[r2SCAN] Er3Ni6Si2 (Im-3m): interband ε2 (0.5 eV) = 88, interband ε2 (0.75 eV) = 62, interband ε2 (1 eV) = 28, interband ε2 (1.25 eV) = 21, interband ε2 (1.5 eV) = 33, interband ε2 (2 eV) = 27
[r2SCAN] tetragonal Sr₂IrCuN (P4/mmm, No. 123): interband ε2 (0.5 eV) = 5.8, interband ε2 (0.75 eV) = 2.6, interband ε2 (1 eV) = 6.1, interband ε2 (1.25 eV) = 16, interband ε2 (1.5 eV) = 18, interband ε2 (2 eV) = 12
[r2SCAN+U] trigonal Sr₃Fe₂SnO₉ (P3̄m1, No. 164): interband ε2 (0.5 eV) = 8.4, interband ε2 (0.75 eV) = 6.7, interband ε2 (1 eV) = 8.6, interband ε2 (1.25 eV) = 12, interband ε2 (1.5 eV) = 6.2, interband ε2 (2 eV) = 2.9
[r2SCAN] Sc4PTeSe2 (P2/m): interband ε2 (3 eV) = 5.5, interband ε2 (5 eV) = 8.9
[r2SCAN] orthorhombic Sc₃Pd₂Si₃ (Cmcm, No. 63): interband ε2 (0.5 eV) = 56, interband ε2 (0.75 eV) = 37, interband ε2 (1 eV) = 28, interband ε2 (1.25 eV) = 21, interband ε2 (1.5 eV) = 20, interband ε2 (2 eV) = 17
[r2SCAN] hexagonal Zr₄GeC₃ (P6₃/mmc, No. 194): interband ε2 (3 eV) = 12, interband ε2 (5 eV) = 8.8
[r2SCAN] La3Mg4Ni4 (Immm): interband ε2 (3 eV) = 10, interband ε2 (5 eV) = 3.7
[r2SCAN] tetragonal Ti₂GaAl₂ (P4/m, No. 83): interband ε2 (3 eV) = 15, interband ε2 (5 eV) = 13
[r2SCAN] Y2ZrIr3 (P63/mmc): interband ε2 (0.5 eV) = 79, interband ε2 (0.75 eV) = 46, interband ε2 (1 eV) = 27, interband ε2 (1.25 eV) = 29, interband ε2 (1.5 eV) = 28, interband ε2 (2 eV) = 23
[r2SCAN] tetragonal MoCu₅ (P4/mmm, No. 123): interband ε2 (3 eV) = 15, interband ε2 (5 eV) = 7.0
[r2SCAN] monoclinic Cu₂Ag₂Zn₃ (C2/m, No. 12): interband ε2 (3 eV) = 9.9, interband ε2 (5 eV) = 3.7
[r2SCAN] monoclinic Ti₂WC₃ (C2/m, No. 12): interband ε2 (0.5 eV) = 83, interband ε2 (0.75 eV) = 51, interband ε2 (1 eV) = 22, interband ε2 (1.25 eV) = 13, interband ε2 (1.5 eV) = 11, interband ε2 (2 eV) = 10
[r2SCAN] hexagonal Zr₄AuGaN₂ (P6̄m2, No. 187): interband ε2 (3 eV) = 14, interband ε2 (5 eV) = 6.4
[r2SCAN] hexagonal YV₆Sn₄Ge₂ (P6/mmm, No. 191): interband ε2 (3 eV) = 16, interband ε2 (5 eV) = 14
[r2SCAN] trigonal Y₂Zn₆In (P3̄m1, No. 164): interband ε2 (0.5 eV) = 92, interband ε2 (0.75 eV) = 59, interband ε2 (1 eV) = 44, interband ε2 (1.25 eV) = 31, interband ε2 (1.5 eV) = 23, interband ε2 (2 eV) = 16
[r2SCAN] orthorhombic HoPtAl (Pnma, No. 62): interband ε2 (3 eV) = 12, interband ε2 (5 eV) = 6.7
[r2SCAN] hexagonal HfCuAl (P6̄2m, No. 189): interband ε2 (3 eV) = 13, interband ε2 (5 eV) = 9.2
[r2SCAN] tetragonal Sc₅Mg₂Ir₂Pd (P4/mbm, No. 127): interband ε2 (0.5 eV) = 66, interband ε2 (0.75 eV) = 49, interband ε2 (1 eV) = 34, interband ε2 (1.25 eV) = 27, interband ε2 (1.5 eV) = 27, interband ε2 (2 eV) = 14
[r2SCAN] orthorhombic MgCu₂Zn₁₀ (Fmmm, No. 69): interband ε2 (0.5 eV) = 141, interband ε2 (0.75 eV) = 94, interband ε2 (1 eV) = 66, interband ε2 (1.25 eV) = 47, interband ε2 (1.5 eV) = 35, interband ε2 (2 eV) = 23
[r2SCAN] monoclinic V₂W₃Mo₂ (C2/m, No. 12): interband ε2 (0.5 eV) = 50, interband ε2 (0.75 eV) = 41, interband ε2 (1 eV) = 39, interband ε2 (1.25 eV) = 36, interband ε2 (1.5 eV) = 31, interband ε2 (2 eV) = 25
[r2SCAN] tetragonal Nb₂ZnIn (I4/mmm, No. 139): interband ε2 (3 eV) = 21, interband ε2 (5 eV) = 11
[r2SCAN+rVV10] monoclinic In₂SnTe₂ (C2/m, No. 12): interband ε2 (3 eV) = 16, interband ε2 (5 eV) = 5.3
[r2SCAN] monoclinic Ca₂Pd₆InB (C2/m, No. 12): interband ε2 (3 eV) = 8.0, interband ε2 (5 eV) = 3.8
[r2SCAN] monoclinic Y₃Au₄Si₂ (C2/m, No. 12): interband ε2 (0.5 eV) = 36, interband ε2 (0.75 eV) = 51, interband ε2 (1 eV) = 45, interband ε2 (1.25 eV) = 31, interband ε2 (1.5 eV) = 26, interband ε2 (2 eV) = 15
[r2SCAN] LaRhGe2 (Immm): interband ε2 (3 eV) = 14, interband ε2 (5 eV) = 12
[r2SCAN] Cs3Ag2ZnF9 (P4/mmm): interband ε2 (3 eV) = 0.06, interband ε2 (5 eV) = 0.04
[r2SCAN] orthorhombic TaIrAu (Imm2, No. 44): interband ε2 (0.5 eV) = 6.2, interband ε2 (0.75 eV) = 18, interband ε2 (1 eV) = 19, interband ε2 (1.25 eV) = 19, interband ε2 (1.5 eV) = 21, interband ε2 (2 eV) = 18
[r2SCAN] orthorhombic La₂NiPt (Amm2, No. 38): interband ε2 (3 eV) = 11, interband ε2 (5 eV) = 7.9
[r2SCAN] rhombohedral Y₂Ir₅B₂ (R3̄m, No. 166): interband ε2 (0.5 eV) = 90, interband ε2 (0.75 eV) = 57, interband ε2 (1 eV) = 47, interband ε2 (1.25 eV) = 35, interband ε2 (1.5 eV) = 30, interband ε2 (2 eV) = 28
[r2SCAN] tetragonal Y₂ScPt₂ (P4/mbm, No. 127): interband ε2 (3 eV) = 8.1, interband ε2 (5 eV) = 8.2
[r2SCAN+rVV10] rhombohedral Sr₂ZnAl (R3m, No. 160): interband ε2 (3 eV) = 2.6, interband ε2 (5 eV) = 3.4
[r2SCAN] tetragonal Nb₃Fe₂ (P4/mmm, No. 123): interband ε2 (0.5 eV) = 103, interband ε2 (0.75 eV) = 72, interband ε2 (1 eV) = 56, interband ε2 (1.25 eV) = 38, interband ε2 (1.5 eV) = 28, interband ε2 (2 eV) = 23